Li3Ta2NbCo3Al3 (space group No. 44) / r2SCAN+rVV10 / energy of mixing from LiTaCoAl and LiNbCoAl in the F-43m structure -0.241 meV/atom